First-principles data

With r2SCAN meta-GGA, we obtain for triclinic SrZr(PO4)2 [P-1] (absolute temperature 600 K) a third- to second-order force ratio F_3/F_2 in percent at classical thermal displacements of 19, a percentage share of four-phonon interactions in the scattering of heat-conducting phonons of 23 and a percent of lattice heat conduction due to interband phonon tunneling of 46. With r2SCAN meta-GGA, we obtain for tau-Co20Al3B6 (absolute temperature 600 K) a third- to second-order force ratio F_3/F_2 in percent at classical thermal displacements of 23, a percentage share of four-phonon interactions in the scattering of heat-conducting phonons of 7 and a percent of lattice heat conduction due to interband phonon tunneling of 11. Calculations on monoclinic Ca4O3F2 [C2/m] (absolute temperature 300 K) with r2SCAN meta-GGA yield a third- to second-order force ratio F_3/F_2 in percent at classical thermal displacements of 17, a percentage share of four-phonon interactions in the scattering of heat-conducting phonons of 6 and a percent of lattice heat conduction due to interband phonon tunneling of 4. With r2SCAN+rVV10, we obtain for V4S9Br4 [P4/nmm] (at 300 K) a third- to second-order force ratio F_3/F_2 in percent at classical thermal displacements of 17, a percentage share of four-phonon interactions in the scattering of heat-conducting phonons of 6 and a percent of lattice heat conduction due to interband phonon tunneling of 9. Calculations on tetragonal Zr2RuPtBi2 [I-42d] (absolute temperature 300 K) with r2SCAN meta-GGA yield a third- to second-order force ratio F_3/F_2 in percent at classical thermal displacements of 14, a percentage share of four-phonon interactions in the scattering of heat-conducting phonons of 3 and a percent of lattice heat conduction due to interband phonon tunneling of 2.